Q: What does GGA-PBEsol give for half-Heusler GeNiZr (space group F4̄3m, cubic)?
A: The unit cell volume is 197.2 Å³ and the number of formula units Z is 4.

Task: estimate the GGA-PBEsol result for intermetallic TaVMo (space group Imma, orthorhombic).
Answer: unit cell volume 187.4 Å³ and number of atoms in the cell 12

Q: What does r²SCAN give for Pd7CuP2 (space group I4/mmm)?
A: The unit cell volume (20 atoms) is 295.5 Å³.

Task: estimate the r²SCAN result for F₅NaNbORb₂ (space group I4mm, tetragonal).
Answer: unit cell volume (Z = 2) 321.6 Å³